DFT results

At the r2SCAN level, the CdBa2B6O12 (01-15) surface in R-3 (top layer O, then O and O) shows a displacement of surface oxygen atoms away from the middle of the slab of -0.31 Å.

According to r2SCAN, the β-molybdenum disilicide (0001) surface (top layer MoSi2, then MoSi2) has a displacement of surface molybdenum atoms away from the middle of the slab of -0.16 Å and a displacement of surface silicon atoms away from the middle of the slab of 0.04 Å.

At the r2SCAN level, the AuYSi (10-12) surface in P6_3/mmc (top layer AuSi, then 2 Y) shows a displacement of surface gold atoms away from the middle of the slab of -0.23 Å and a displacement of surface silicon atoms away from the middle of the slab of -0.15 Å.

According to r2SCAN, the V3Te (1 1 0) surface in Pm-3n (top layer a half layer of Te, then V) has a displacement of surface tellurium atoms away from the middle of the slab of 0.10 Å.

At the r2SCAN level, a (1 1 0) slab of Ba2YCu4O8 (Y-124) in Cmmm (top layer CuO, then O) shows a displacement of surface copper atoms away from the middle of the slab of -0.10 Å and a displacement of surface oxygen atoms away from the middle of the slab of -0.15 Å.

At the r2SCAN level, the Al2HfGe (1 1 2) surface in I4/mmm (top layer Al2HfGe, then Al2HfGe) shows a displacement of surface hafnium atoms away from the middle of the slab of -0.06 Å, a displacement of surface aluminum atoms away from the middle of the slab of 0.07 Å and a displacement of surface germanium atoms away from the middle of the slab of 0.42 Å.

According to r2SCAN, the Fe6ZrGe4 (10-11) surface in R-3m (top layer a half layer of Zr, then Fe) has a displacement of surface zirconium atoms away from the middle of the slab of -0.36 Å.

At the r2SCAN level, the Bi12YO20 (1 0 0) surface in I23 (top layer 2 O, then 2 Bi) shows a displacement of surface oxygen atoms away from the middle of the slab of -0.17 Å.

According to r2SCAN, the Ga2FeSc6 (10-10) surface in P-62m (top layer Sc, then Ga) has a displacement of surface scandium atoms away from the middle of the slab of -0.16 Å.

At the r2SCAN level, the triclinic magnesium pyrovanadate (0 1 0) surface (top layer O, then O, O and Mg2V) shows a displacement of surface oxygen atoms away from the middle of the slab of 0.07 Å.

At the r2SCAN+U level, the trirutile iron tellurate (1 1 0) surface (top layer 3 O, then Fe4Te2O6) shows a displacement of surface oxygen atoms away from the middle of the slab of 0.03 Å.

According to r2SCAN, the Ir2SrGe2 (1 0 1) surface in I4/mmm (top layer Ge, then Ir) has a displacement of surface germanium atoms away from the middle of the slab of 0.22 Å.

At the r2SCAN level, the AlTl2F5 (1 1 0) surface in Cmcm (top layer a half layer of Tl, then 2 F) shows a displacement of surface thallium atoms away from the middle of the slab of -0.25 Å.

According to r2SCAN, the NiSrGe (1 0 1) surface in Pnma (top layer Sr, then Ge) has a displacement of surface strontium atoms away from the middle of the slab of -0.28 Å.

According to r2SCAN, the (110) surface of Li4Ga3Si3O12Br in P-43n (ending in half a plane of Li2Br over O) has a displacement of surface bromine atoms away from the middle of the slab of -0.05 Å.

At the r2SCAN+U level, the CoMgSrF6 (10-12) surface in P-31c (top layer 2 F, then 2 F and MgCo) shows a displacement of surface fluorine atoms away from the middle of the slab of -0.04 Å.

According to r2SCAN, the Zn5NiHf (0 0 1) surface in P4/mmm (top layer a half layer of Ni, then 2 Zn) has a displacement of surface nickel atoms away from the middle of the slab of -0.54 Å.

According to r2SCAN, the (001) surface of Ba2ScO4 in I4/mmm (ending in O over Ba) has a displacement of surface oxygen atoms away from the middle of the slab of -0.02 Å.

At the r2SCAN level, the L21 InPt2Sc (1 1 0) surface (top layer InPt2Sc, then InPt2Sc) shows a displacement of surface scandium atoms away from the middle of the slab of -0.06 Å, a displacement of surface platinum atoms away from the middle of the slab of -0.17 Å and a displacement of surface indium atoms away from the middle of the slab of 0.21 Å.

According to r2SCAN, the Ga2Li3 (0001) surface in R-3m (top layer a half layer of Li, then Li and Ga) has a displacement of surface lithium atoms away from the middle of the slab of -0.33 Å.

According to r2SCAN, the (10-14) surface of GaAl(BO3)2 in R-3 (ending in 2 O over GaAlB2O2) has a displacement of surface oxygen atoms away from the middle of the slab of -0.01 Å.

At the r2SCAN+rVV10 level, the β-selenium dioxide (1 0 0) surface in Pmc2_1 (top layer a half layer of SeO, then O) shows a displacement of surface selenium atoms away from the middle of the slab of -0.59 Å and a displacement of surface oxygen atoms away from the middle of the slab of -0.45 Å.

According to r2SCAN+rVV10, the (101) surface of C9H7NaO7 in P-1 (ending in O over H) has a displacement of surface oxygen atoms away from the middle of the slab of -0.17 Å.

At the r2SCAN level, the (010) surface of CoAsS in Pca21 (ending in S over Co) shows a displacement of surface sulfur atoms away from the middle of the slab of -0.05 Å.